First-principles data

Crystal  Symmetry  Method  Result
Zn3HgSe2Te2  Amm2  HSE06 hybrid DFT  conventional cell volume 440.1 Å³; number of atoms in the cell 16
MgO$_{6}$Pd$_{3}$  Cmmm, orthorhombic  r2SCAN+rVV10  conventional cell volume (20 atoms) 217.3 Å³